Simulation summary

monoclinic SnTaO3 in C2 | r²SCAN | shear modulus 37.2 GPa | Young's modulus 95.1 GPa | Poisson ratio 0.28 | density 6.91 g/cm³ | hydrostatic bulk modulus 71.0 GPa | universal anisotropy index 2.4
monoclinic LuP3O9 in Cc | r²SCAN | energy above hull 7 meV/atom | cohesive energy 5.79 eV/atom | density 3.68 g/cm³
tetragonal Ra2La2Cu2Ti2O11 in P4/mmm | r²SCAN | formation energy -2.9 eV per atom
monoclinic LaAgTeSe in P2_1/c | r2SCAN+rVV10 | volume 27 Å³ per atom
tetragonal AgBiMo2O8 in I-4, electron transport | r2SCAN + spin-orbit coupling | Seebeck coefficient at 300 K (doping 1e+18 per cm³) -616 μV/K | Seebeck coefficient at 300 K (doping 1e+19 per cm³) -418 μV/K | Seebeck coefficient at 300 K (doping 1e+20 per cm³) -228 μV/K | Seebeck coefficient at 300 K (doping 1e+21 per cm³) -82 μV/K
AlN (000-1)/NiGa interface | r²SCAN | interface energy 1.82 J/m²
AlP (100) [F-43m] on top of MoSe2 (0001) [P6_3/mmc], coincidence cell 2 | r2SCAN+rVV10 | work of separation 0.361 J/m² | shortest distance across 2.67 Å | interface dipole 0.681 eV
orthorhombic ScAuGa2 in Cmcm | r²SCAN | resistivity times mean free path along worst axis 20.5 ×10⁻¹⁶ Ω m²
monoclinic Sr2ZnBiAs in P2_1/m | r2SCAN shifted to the HSE06 gap + spin-orbit coupling | computed onset above band gap 0.00 eV | onset of direct absorption at 10 per μm 1.54 eV | direct absorption at 589 nm 31 per μm | efficiency of an ideal solar cell 0.5 μm thick by direct absorption 14.3 %
orthorhombic V4W3Al in Pmmm | PBEsol | formation energy -0.1 eV per atom
double perovskite Ba2ZnMoO6, Al_Zn, in the growth environment that most promotes this defect | r2SCAN with HSE06 band edges (remark: further charges may be stable) | formation energy with Fermi level at valence band top (charge +1) -2.67 eV
orthorhombic SrYAuSe3 in Pnma, V_Se, 4c site (0.24, 0.25, 0.34) | r2SCAN+rVV10 with HSE06 band edges (remark: further charges may be stable) | emission width at 300 K (hole capture at charge -2) 0.35 eV
orthorhombic BaYCuSe3 in Cmcm, Sm_Y, in the growth environment that most promotes this defect | r2SCAN+rVV10 with HSE06 band edges | formation energy with Fermi level in mid gap 0.09 eV
orthorhombic LiSrAs in Pnma | r²SCAN | electron effective mass 0.49 electron masses
trigonal CsNaSnI6 in P312 | r2SCAN+rVV10 | formation energy -0.9 eV per atom
LiCu2BP2O8(OH)2 in C2/c | r²SCAN | elastic constant (C46) 0.6 GPa
orthorhombic La5Ga2Te2 in Cmce | r2SCAN+rVV10 (remark: metallic, and in good metals electrons carry most of the heat) | bulk over shear modulus 2.37 | longitudinal sound speed 3.54 km/s | transverse sound speed 1.84 km/s | mean sound speed 2.06 km/s | Debye temperature 195 K | minimum lattice thermal conductivity 0.41 W/(m K)
rhombohedral BiSn3Te4 in R-3m | r2SCAN+rVV10 | electrons per atom (filled shells, Sn 5p) 2.0 | electrons per atom (filled shells, Te 5s) 1.8 | band centre from the Fermi level (filled shells, Te 5s) -11.99 eV | electrons per atom (filled shells, Te 5p) 4.3 | band centre from the Fermi level (filled shells, Te 5p) -3.56 eV
cubic Zr6Pt7Al16 in Fm-3m | r²SCAN | mean on site force constant (Zr) 154 N/m | mean on site force constant (Pt) 167 N/m | mean on site force constant (Al) 146 N/m
orthorhombic Sr2GeO4 in Pna2_1 | r²SCAN | largest Pockels coefficient 0.52 pm/V | largest n3r 2.98 pm/V | largest n3r over the permittivity along the field 0.25 pm/V
monoclinic Sr3PbHf4Ge4O20 in C2 | HSE06 | computed band gap with spin-orbit coupling 5.05 eV
2H-WS2, O_S–V_S pair | r²SCAN | transition level above valence band (0/-1) 0.87 eV
Zr2CrFe3 in R-3m | r2SCAN+rVV10 (remark: not the ground state) | density of states within about 0.4 eV of the Fermi level 0.744 states/eV per atom | spin polarisation near the Fermi level 24.84 % | largest spin moment on one atom 2.274 μB
tetragonal SnO, K_Sn–V_Sn pair | HSE06 | binding energy (positive if they attract) (Fermi level at the valence band's top) -0.12 eV | binding energy (positive if they attract) (Fermi level at mid-gap) -0.12 eV | binding energy (positive if they attract) (Fermi level at the conduction band's bottom) -0.12 eV | binding energy (positive if they attract) (between neutral defects) -0.12 eV
Ba2TiSnO6 in Fm-3m, at 1.5 GPa | r²SCAN | lowest optical phonon at the zone centre (negative if imaginary) 128.4 cm⁻¹ | mean lattice thermal conductivity at 300 K 8.946 W/(m K) | mean lattice thermal conductivity at 300 K with a single isotope of each element 9.040 W/(m K)
trigonal CaZn2Sb2 in P-3m1, Sb_Zn | r2SCAN+rVV10 with HSE06 band edges (remark: further charges may be stable) | zero phonon line (electron capture at charge 0) 0.26 eV | relaxation energy (electron capture at charge 0) 0.23 eV | mean phonon energy (electron capture at charge 0) 9 meV | lower bound on the Huang Rhys factor (electron capture at charge 0) 25.3 | classical barrier to nonradiative capture (electron capture at charge 0) 0.00 eV
(001)-oriented monoclinic Ca2SnO2S2 surface in C2/m, top layer S, then Ca, from the bulk band edges | HSE06 | surface ionization energy 5.5 eV
(001)-oriented monoclinic Ba3Ga3N5 surface in C2/c, top layer a half layer of Ba, then N, from the bulk band edges | HSE06 (remark: The ionisation energy lies outside the usual range, so it may be wrong) | surface electron affinity -0.6 eV
NiMnFeS3 in P21/m, at 300 K | r2SCAN+rVV10 | cubic forces at classical thermal displacements percent of harmonic 23 | four phonon percent of heat carrying phonons scattering 7 | tunnelling percent of conductivity 5
Hf2Sn3S6Se4 in P3m1, at 3 GPa | HSE06+D3 | computed band gap 1.3 eV
tetragonal C2HK5N4 in P4/ncc | r2SCAN+rVV10 | bulk over shear modulus 2.10 | longitudinal sound speed 4.86 km/s | transverse sound speed 2.62 km/s | mean sound speed 2.93 km/s | Debye temperature 331 K | minimum lattice thermal conductivity 0.81 W/(m K)
M-fergusonite LuNbO4, +2% (001) biaxial strain, out-of-plane dimension fixed | PBEsol | lowest optical phonon at the zone centre (negative if imaginary) 100.5 cm⁻¹